First-principles data

We ran PBEsol on InGaO2 (R-3m) and found that its compression modulus is 145 GPa. When WNbLiO$_{6}$ (R3, #146) is calculated with HSE06, the heat of formation is -2.41 eV atom⁻¹. We ran r²SCAN on AlPtLi$_{2}$ (F$\bar{4}$3m, #216) and found that its planar-surface α$_{s}$ is 20 %, its plasmonic FOM (−Re ε/Im ε) at 800 nm is 1.94, its spectral reflectance at 800 nm is 85 %, its light transmittance τ$_{v}$ of a layer of thickness 10 nm under daylight illumination is 42 %, its reflectance difference between polarizations at 800 nm is 0 points and its ω$_{p}$,mid/ω$_{p}$,max (principal values) is 1. We ran r2SCAN+rVV10 on TiCs$_{2}$S$_{3}$ (C2/m, #12) and found that its heat of formation is -1.63 eV atom⁻¹. We ran r²SCAN on MoCuCsSe$_{4}$ (I$\bar{4}$, #82) and found that its heat of formation is -0.77 eV atom⁻¹. When Pd$_{4}$SiP (P4/mmm, #123) (wavelength: 532, thickness: 10) is calculated with PBEsol, the smallest principal value of ħω_p is 5.47 eV, the spectral reflectance at 532 nm is 50 %, the plasmonic FOM (−Re ε/Im ε) at 532 nm is 0.39, the lightness L* is 77, the CIE a* is 0.00 and the b* (yellowness/blueness) is 17. When Rb2LiPS4 (C2/c, monoclinic) is calculated with r²SCAN, the mean atomic volume is 27.9 Å3/atom. When AuPH$_{2}$ (P3$_{1}$21, #152) is calculated with r2SCAN+rVV10, the theoretical electronic band gap is 1.40 eV. We ran r²SCAN on Be$_{2}$EuSi$_{2}$O$_{7}$ (C2, #5) and found that its heat of formation is -3.09 eV atom⁻¹. When NiBe (Pm$\bar{3}$m, #221) is calculated with MS2, the mean atomic volume is 8.5 Å3/atom. We ran r2SCAN+rVV10 on TlMgBrCl2 (P4/mbm) and found that its ρ$_{calc}$ is 4.97 g cm⁻³, its energy relative to competing phases is 26 meV/atom and its cohesive energy (E$_{coh}$) is 3.35 eV atom⁻¹. We ran r2SCAN+rVV10 on Pt$_{2}$PdK$_{2}$Se$_{4}$ (Fmmm, #69) and found that its heat of formation is -0.75 eV atom⁻¹.